crystal; symmetry; method; electronic density of states near the Fermi level (within about 0.2 eV) [states/eV per atom]; spin polarisation near the Fermi level [%]; largest local magnetic moment (spin contribution) [μB]
Ag2MoBr6; R-3; DFT-LDA; 0.528; 99.75; 1.661